- Cu15Fe3Sc16AlSnO38N (space group P3): r²SCAN+U (remark: the magnetic order is undecided) total spin moment 5.00 μB per formula unit
- PrRu4P12 (space group Im-3): rVV10 (remark: 4f moments left out) total spin moment 0.00 μB per formula unit
- Y2FeIrAl4 (space group Amm2): r2SCAN total spin moment 0.00 μB per formula unit
- α-BaZn2As2 (space group Pnma): r²SCAN+rVV10 total spin moment 0.00 μB per formula unit